Calculated properties

According to r2SCAN+rVV10, CsRb2Pa3S8 (cesium rubidium protactinium sulfide) in Cm, No. 8 has an average atomic basin volume of cesium from Bader analysis of 40.6 Å³, an average atomic basin volume of rubidium from Bader analysis of 29.8 Å³, an average atomic basin volume of protactinium from Bader analysis of 20.1 Å³ and an average atomic basin volume of sulfur from Bader analysis of 35.7 Å³.

According to r²SCAN, CoGeTe in Pbca, No. 61 has an average atomic basin volume of cobalt from Bader analysis of 12.4 Å³, an average atomic basin volume of germanium from Bader analysis of 16.5 Å³ and an average atomic basin volume of tellurium from Bader analysis of 24.4 Å³.

At the r²SCAN level, LaAl3 in Cmcm shows an average atomic basin volume of lanthanum from Bader analysis of 24.4 Å³ and an average atomic basin volume of aluminum from Bader analysis of 21.1 Å³.

At the r²SCAN level, La2MgNi4Ga3 intermetallic in P-4m2, No. 115 shows an average atomic basin volume of lanthanum from Bader analysis of 21.8 Å³, an average atomic basin volume of magnesium from Bader analysis of 6.6 Å³, an average atomic basin volume of nickel from Bader analysis of 18.5 Å³ and an average atomic basin volume of gallium from Bader analysis of 18.0 Å³.

According to r²SCAN, Sc4RuInGa2 in R-3m has an average atomic basin volume of scandium from Bader analysis of 11.7 Å³, an average atomic basin volume of ruthenium from Bader analysis of 28.0 Å³, an average atomic basin volume of indium from Bader analysis of 28.4 Å³ and an average atomic basin volume of gallium from Bader analysis of 24.0 Å³.

According to r²SCAN, LiAcHf2N4 (lithium actinium hafnium nitride) in Cmcm, No. 63 has an average atomic basin volume of lithium from Bader analysis of 2.4 Å³, an average atomic basin volume of actinium from Bader analysis of 20.2 Å³, an average atomic basin volume of hafnium from Bader analysis of 10.9 Å³ and an average atomic basin volume of nitrogen from Bader analysis of 14.4 Å³.

According to r²SCAN, Ti2Pd8Au intermetallic in C2/m, No. 12 has an average atomic basin volume of titanium from Bader analysis of 9.4 Å³, an average atomic basin volume of palladium from Bader analysis of 16.4 Å³ and an average atomic basin volume of gold from Bader analysis of 18.1 Å³.

At the r²SCAN level, Ta6Mo5Sb (tantalum molybdenum antimonide) in Immm, No. 71 shows an average atomic basin volume of tantalum from Bader analysis of 15.7 Å³, an average atomic basin volume of molybdenum from Bader analysis of 17.9 Å³ and an average atomic basin volume of antimony from Bader analysis of 21.9 Å³.

At the r²SCAN level, CaCu2ZnGa intermetallic in Imm2, No. 44 shows an average atomic basin volume of calcium from Bader analysis of 14.0 Å³, an average atomic basin volume of copper from Bader analysis of 17.9 Å³, an average atomic basin volume of zinc from Bader analysis of 17.4 Å³ and an average atomic basin volume of gallium from Bader analysis of 20.3 Å³.

At the r²SCAN level, CaPd2Zn2 intermetallic in I4/mmm, No. 139 shows an average atomic basin volume of calcium from Bader analysis of 14.1 Å³, an average atomic basin volume of palladium from Bader analysis of 22.9 Å³ and an average atomic basin volume of zinc from Bader analysis of 16.3 Å³.

At the r²SCAN level, Y3Rh2Sn4 intermetallic in C2/m, No. 12 shows an average atomic basin volume of yttrium from Bader analysis of 17.0 Å³, an average atomic basin volume of rhodium from Bader analysis of 22.2 Å³ and an average atomic basin volume of tin from Bader analysis of 29.0 Å³.

According to r²SCAN, TaRh6In5 intermetallic in Cmmm, No. 65 has an average atomic basin volume of tantalum from Bader analysis of 13.1 Å³, an average atomic basin volume of rhodium from Bader analysis of 18.0 Å³ and an average atomic basin volume of indium from Bader analysis of 15.1 Å³.

At the r²SCAN level, CuAu2Zn8 intermetallic in C2/m, No. 12 shows an average atomic basin volume of copper from Bader analysis of 14.4 Å³, an average atomic basin volume of gold from Bader analysis of 21.7 Å³ and an average atomic basin volume of zinc from Bader analysis of 13.6 Å³.

At the r2SCAN+U+rVV10 level, α-Tl4CrI6 shows an average atomic basin volume of thallium from Bader analysis of 30.6 Å³, an average atomic basin volume of chromium from Bader analysis of 14.0 Å³ and an average atomic basin volume of iodine from Bader analysis of 43.2 Å³.

At the r2SCAN+U+rVV10 level, ZnNi2O3(O2) in Pmmn, No. 59 shows an average atomic basin volume of zinc from Bader analysis of 12.6 Å³, an average atomic basin volume of nickel from Bader analysis of 9.7 Å³ and an average atomic basin volume of oxygen from Bader analysis of 14.1 Å³.

According to r²SCAN, SrCa6Ag2 intermetallic in C2/m, No. 12 has an average atomic basin volume of strontium from Bader analysis of 32.7 Å³, an average atomic basin volume of calcium from Bader analysis of 27.7 Å³ and an average atomic basin volume of silver from Bader analysis of 63.0 Å³.

According to r2SCAN+U, Ba4Cu2Sc2O9 in Fmmm has an average atomic basin volume of barium from Bader analysis of 24.1 Å³, an average atomic basin volume of copper from Bader analysis of 16.5 Å³, an average atomic basin volume of scandium from Bader analysis of 8.2 Å³ and an average atomic basin volume of oxygen from Bader analysis of 14.1 Å³.

According to r²SCAN, Zr8Co2IrCu in C222 has an average atomic basin volume of zirconium from Bader analysis of 18.3 Å³, an average atomic basin volume of cobalt from Bader analysis of 19.4 Å³, an average atomic basin volume of iridium from Bader analysis of 25.4 Å³ and an average atomic basin volume of copper from Bader analysis of 19.3 Å³.

According to r2SCAN+rVV10, V2WS6 in C2/m has an average atomic basin volume of vanadium from Bader analysis of 8.5 Å³, an average atomic basin volume of tungsten from Bader analysis of 12.7 Å³ and an average atomic basin volume of sulfur from Bader analysis of 22.0 Å³.

According to r2SCAN+rVV10, PtTiF6 (platinum titanium fluoride) in C2/m, No. 12 has an average atomic basin volume of platinum from Bader analysis of 20.4 Å³, an average atomic basin volume of titanium from Bader analysis of 6.6 Å³ and an average atomic basin volume of fluorine from Bader analysis of 13.3 Å³.

According to r²SCAN, CoSn intermetallic in P63/mmc, No. 194 has an average atomic basin volume of cobalt from Bader analysis of 14.1 Å³ and an average atomic basin volume of tin from Bader analysis of 20.5 Å³.

According to r2SCAN+U, MnFe3Nb8O24 (manganese iron niobium oxide) in P1, No. 1 has an average atomic basin volume of manganese from Bader analysis of 9.6 Å³, an average atomic basin volume of iron from Bader analysis of 9.4 Å³, an average atomic basin volume of niobium from Bader analysis of 9.3 Å³ and an average atomic basin volume of oxygen from Bader analysis of 12.8 Å³.

According to r²SCAN, LaTcRhSi2 (lanthanum technetium rhodium silicide) in I-4m2, No. 119 has an average atomic basin volume of lanthanum from Bader analysis of 20.6 Å³, an average atomic basin volume of technetium from Bader analysis of 19.0 Å³, an average atomic basin volume of rhodium from Bader analysis of 19.5 Å³ and an average atomic basin volume of silicon from Bader analysis of 15.6 Å³.

At the r²SCAN level, ZrNb14W intermetallic in Cmmm, No. 65 shows an average atomic basin volume of zirconium from Bader analysis of 15.3 Å³, an average atomic basin volume of niobium from Bader analysis of 18.0 Å³ and an average atomic basin volume of tungsten from Bader analysis of 22.4 Å³.

According to r²SCAN, Gd6MoO12 in R-3 has an average atomic basin volume of gadolinium from Bader analysis of 14.6 Å³, an average atomic basin volume of molybdenum from Bader analysis of 8.7 Å³ and an average atomic basin volume of oxygen from Bader analysis of 14.3 Å³.

According to r2SCAN+U, RbInNpCl6 in P42nm has an average atomic basin volume of rubidium from Bader analysis of 29.0 Å³, an average atomic basin volume of indium from Bader analysis of 32.4 Å³, an average atomic basin volume of neptunium from Bader analysis of 18.5 Å³ and an average atomic basin volume of chlorine from Bader analysis of 36.1 Å³.

According to r2SCAN+rVV10, C16H17NO2S in P21, No. 4 has an average atomic basin volume of carbon from Bader analysis of 10.7 Å³, an average atomic basin volume of hydrogen from Bader analysis of 6.5 Å³, an average atomic basin volume of oxygen from Bader analysis of 18.2 Å³, an average atomic basin volume of nitrogen from Bader analysis of 13.7 Å³ and an average atomic basin volume of sulfur from Bader analysis of 5.8 Å³.

According to r2SCAN+rVV10, KNbBr6 (potassium niobium bromide) in F-43m, No. 216 has an average atomic basin volume of potassium from Bader analysis of 23.3 Å³, an average atomic basin volume of niobium from Bader analysis of 12.0 Å³ and an average atomic basin volume of bromine from Bader analysis of 37.3 Å³.

At the r²SCAN level, Li5NCl2 in R-3m, No. 166 shows an average atomic basin volume of lithium from Bader analysis of 3.5 Å³, an average atomic basin volume of nitrogen from Bader analysis of 28.8 Å³ and an average atomic basin volume of chlorine from Bader analysis of 31.1 Å³.

At the r2SCAN+rVV10 level, C12H22ClNO4 in P21, No. 4 shows an average atomic basin volume of carbon from Bader analysis of 7.4 Å³, an average atomic basin volume of hydrogen from Bader analysis of 5.9 Å³, an average atomic basin volume of oxygen from Bader analysis of 15.3 Å³, an average atomic basin volume of nitrogen from Bader analysis of 10.3 Å³ and an average atomic basin volume of chlorine from Bader analysis of 33.8 Å³.

According to r²SCAN, Hf2TaB6 in P6/mmm has an average atomic basin volume of hafnium from Bader analysis of 11.1 Å³, an average atomic basin volume of tantalum from Bader analysis of 12.0 Å³ and an average atomic basin volume of boron from Bader analysis of 8.7 Å³.

At the r²SCAN level, MgGaSb (magnesium gallium antimonide) in Pnma, No. 62 shows an average atomic basin volume of magnesium from Bader analysis of 7.5 Å³, an average atomic basin volume of gallium from Bader analysis of 23.8 Å³ and an average atomic basin volume of antimony from Bader analysis of 42.2 Å³.